Simulation summary

At the r²SCAN level, hexagonal GaLuO₃ [P6₃/mmc, #194] shows a conventional cell volume (Z = 2) of 120.1 Å³.
At the LC-ωPBE+SOC level, rhombohedral TlAsSe₂ [R3m, #160] shows a unit-cell volume (hexagonal axes) of 310.4 Å³ and a number of atoms in the cell of 12.
According to r²SCAN, HfFe6Ge6 [Immm] has a cell volume (26 atoms) of 359.6 Å³.
According to GGA-PBEsol, rhombohedral Ga₅As₃Sb₂ [R3m, #160] has a conventional cell volume (hexagonal axes, 30 atoms) of 750.7 Å³ and a volume per atom of 25.02 Å³.